Calculated properties

BaAg₂SiTeSe₃ [Cm, No. 8] by r2SCAN + spin-orbit coupling -> valence spin splitting 4 meV, valence spin splitting coefficient α 0.15 eV Å, conduction spin splitting 0.00 meV, conduction spin splitting coefficient α 0.08 eV Å
C14H18N4O2S2Si [C2] by r2SCAN + spin-orbit coupling -> valence spin splitting 2 meV, conduction spin splitting 0.00 meV